| compound | symmetry | functional | slope of ln(magnetic moment) vs. ln(volume) | bulk modulus [GPa] |
|---|---|---|---|---|
| Y$_2$In | P6$_3$/mmc | r²SCAN | 0.14 | 56.3 |
| V$_3$Mn$_5$ | Cmmm | r²SCAN | 1.11 | 89.9 |
| V$_3$Sn | Cmcm | r²SCAN | 6.26 | 112 |
| La3MoO7 | P212121 | r2SCAN+U | 0.27 | 111 |
| Zr$_6$MnSb$_2$ | P-62m | r²SCAN | 1.60 | 104 |
| Mn$_4$SnS$_8$ | R-3m | r²SCAN | 0.36 | 39.0 |
| Ca2La3Bi3 | P63/mcm | r2SCAN+rVV10 | 0.73 | 46.3 |
| Fe$_2$Si$_3$ | P-4c2 | r²SCAN | 22.7 | 163 |
| Ca$_5$Ga$_2$Si | I4/mcm | r²SCAN | -0.51 | 36.0 |
| MgMnGa | P2$_1$/m | r²SCAN | 0.59 | 52.3 |
| Ni$_3$Te$_4$ | Fd-3m | r²SCAN | 16.6 | 81.6 |
| ZrTi2V | P4/mmm | r²SCAN | 1.09 | 107 |